optB86b-vdW gives Nb4InGeN2 in P-6m2, No. 187 a cell volume per atom of 14.8 Å³ per atom.
r2SCAN meta-GGA gives YPtSn4 in Cmcm, No. 63 a Fermi-level density of states of 0.44 per eV per atom.
r²SCAN50 gives SnO2 in Pnma, No. 62 a calculated bandgap of 6.20 eV. As measured, SnO2 (phase not stated) has a band gap of 3.5 eV (approximate value, undoped n-type).
TM gives the (110) surface of PtAu3 in Pmmm, No. 47 (7.0 Å thick film) an E_vac − E_F of 5.32 eV.
r2SCAN meta-GGA predicts that Ag3Al in R-3m has a cell volume per atom of 16.8 Å³ per atom.
r²SCAN+U predicts that Cs2CuNi3F12 in R-3m has a ħω_p of 0.34 eV, a root mean square (RMS) electron velocity on the Fermi surface of 1.99 ×10⁵ m/s, a bulk resistivity × electron mean free path of 857 ×10⁻¹⁶ Ω m², a minimum plasma frequency of 0.05 eV, a maximum plasma energy ħω_p of 0.42 eV and a figure of merit ρλ along the optimal transport axis of 576 ×10⁻¹⁶ Ω m².
DFT (PBEsol) predicts that Pt2AuZn3 in P4/mmm (at 3 GPa) has a mean density of states in a window of roughly ±0.2 eV centred on E_F of 0.260 states/eV per atom.
r2SCAN meta-GGA predicts that Ti2NbNi2Zn2 in R-3m has a shortest Ni–Zn distance of 2.41 Å, a shortest Ti–Ni distance of 2.44 Å and a shortest Nb–Zn distance of 2.74 Å.
HSE06 hybrid DFT predicts that Cs2NaCaCl5 in Cmc2_1, No. 36 has a calculated minimum direct energy gap of 6.25 eV and a calculated band gap including spin-orbit coupling of 6.20 eV.
r2SCAN meta-GGA predicts that Sc3Hf2Hg2B8 in P-3m1, No. 164 has a mean surface energy of the equilibrium morphology of 1.37 J/m2, a fractional area of the dominant set of symmetry-equivalent faces on the Wulff polyhedron of 58 %, a Wulff shape flatness of 3.01, a particle elongation (Gibbs–Wulff construction) of 1, a sphericity of the equilibrium crystal shape of 0.76 and an energy of formation of a 5 nm nanocrystal of -0.676 eV/atom.
r²SCAN+rVV10 shifted to the HSE06 gap gives ScHBr2 in P63/mmc a long-wavelength refractive index of 2.25, an electronic part of the relative permittivity (ε_el) of 5.08, a RI at 589 nm of 2.36, an optical anisotropy Δn in the long-wavelength limit of 0.118, a 589 nm birefringence of 0.159 and an Abbe coefficient of 16.
r2SCAN meta-GGA predicts that Y2Pd5Cu5 in Pmmm, No. 47 has a small-sphere absorption in water over the 400–700 nm range of 17 μm²/μm³ and a small-sphere absorption in water over the 700–1350 nm range of 4.0 μm²/μm³.
r²SCAN+rVV10 gives Au2GeS3 in Cmc21 a cell volume per atom of 23.0 Å³ per atom.
HSE06 + spin-orbit coupling gives MgSnAsP in I2_12_12_1, No. 24 an undoped thermopower at 900 K with ∇T along a of -566 μV/K, an undoped thermopower at 900 K with ∇T along b of -582 μV/K and a Seebeck tensor component S_cc at 900 K without doping of -552 μV/K.
DFT (PBEsol) gives YGaAl2 in P4/mmm, No. 123 a ρλ perpendicular to the c-axis of 11.98 10⁻¹⁶ Ω m², a ρλ along the c-axis of 11.35 10⁻¹⁶ Ω m², a polycrystalline Poisson's ratio ν (Hill average) of 0.208, an aggregate compressional wave velocity V_P of 5.690 km s⁻¹, an isotropic aggregate V_S of 3.456 km s⁻¹ and a Θ_D (elastic) of 428.5 K.
r2SCAN meta-GGA gives Zn3Ga2Al3 in Cmcm, No. 63 an interband ε_2 at 3 eV of 9.8 and an interband ε_2 at 5 eV of 1.8.
r2SCAN meta-GGA gives ordered In1.875Al0.125O3 in Aea2, No. 41 a magnetic moment of 0.00 μB/atom.
r2SCAN meta-GGA gives MnInGaTe4 in I-4 (on the lattice of MgInGaTe4) a lowest zone-center optical phonon frequency (negative if imaginary) of 52.85 cm-1.
r²SCAN+rVV10 predicts that ZnSnAs2(101) grown on TiO2(110) [P4_2/mnm] has a work of separation (WoS) of 0.40 J/m2, a closest atomic contact across the interface of 2.07 Å and an interface dipole barrier of -0.26 eV.
HISS gives SrAg2SnGe in Imm2 a calculated bandgap of 0.00 eV.
r2SCAN meta-GGA gives TlCu2S2 in I4/mmm, No. 139 a mean Tl Bader volume of 27.4 Å^3, a mean Cu Bader volume of 11.8 Å^3 and a mean S Bader volume of 22.6 Å^3.
r²SCAN + spin-orbit coupling predicts that FeRhAu in Cmcm, No. 63 has a MAE/V of 1.06 MJ/m³, a magnetocrystalline energy of 0.29 meV per magnetic atom, a magnetic anisotropy field H_K of 2.5 T, a κ (magnetic hardness) of 1.06, a theoretical maximum energy product of 236 kJ/m³ and a spin magnetisation of 1.09 T.
r2SCAN meta-GGA gives Ba2Ir3O8 in C2/m an energy above the ground-state hull of 42 meV atom⁻¹, an E_coh of 5.29 eV/atom, a density of 8.27 g cm⁻³ and a formation enthalpy with spin-orbit coupling of -1.606 eV/atom.
r2SCAN meta-GGA predicts that LaY2ZrN4 in P2/m, No. 10 has a mean La Bader volume of 17.9 Å^3, a mean Y Bader volume of 13.4 Å^3, a mean Zr Bader volume of 12.3 Å^3 and a mean N Bader volume of 15.3 Å^3.
r2SCAN meta-GGA predicts that Sc2Co2Si in C2/c, No. 15 has an antiferromagnetic transition temperature of 176 K, a mean-field critical temperature of 366 K and a Curie–Weiss θ of 127 K.
r²SCAN0 gives lanthanum orthoferrite (LaFeO3) a spin magnetic moment of Fe of 4.05 μB. As measured, it has an ordered moment of 4.6 μB (for Fe).
r2SCAN meta-GGA gives SrAl4S7 in Pmn2_1, No. 31 an average Bader charge of Sr of 1.65 e, an average Bader charge of Al of 2.35 e and an average Bader charge of S of -1.58 e.
r²SCAN + spin-orbit coupling predicts that holes in the valence band of Y3Ga5TiO14 in P321, No. 150 has a S at carrier concentration 1e+18 cm⁻³ and T = 900 K of 804 μV/K, a S at carrier concentration 1e+19 cm⁻³ and T = 900 K of 606 μV/K, a S at carrier concentration 1e+20 cm⁻³ and T = 900 K of 408 μV/K and a S at carrier concentration 1e+21 cm⁻³ and T = 900 K of 215 μV/K.
r²SCAN + spin-orbit coupling gives Li2ZnSn in Fm-3m, No. 225 (remark: The undoped crystal's own electrons and holes change the coefficient by 10 μV/K or more up to 10²¹ per cm³ at 300 K, up to 10²¹ at 600 K and up to 10²¹ at 900 K, and the second set's often at heavier doping and lower temperature too. Those values hang on the overlap, and on giving electrons and holes the same relaxation time. r2SCAN can close a real gap. HSE06 gives these bands no gap) a number density of carriers of each sign without doping at 300 K of 5.6e+21 per cm³, a number density of carriers of each sign without doping at 600 K of 5.7e+21 per cm³ and a number density of carriers of each sign without doping at 900 K of 5.7e+21 per cm³.
PBEsol with the coupling to phonons predicts that Y6Ag2In in Immm, No. 71 has an electronic specific heat coefficient γ of 33.03 mJ/(mol K²).
rVV10 gives In2PbCl2Br2 in C2/m, No. 12 an isotropic aggregate V_S of 0.994 km s⁻¹ and a Θ_D (elastic) of 103.9 K.
r2SCAN meta-GGA predicts that the (11-2) surface of Sn(PO4)F in C2/c, No. 15 has a VBM depth below vacuum of 8.56 eV.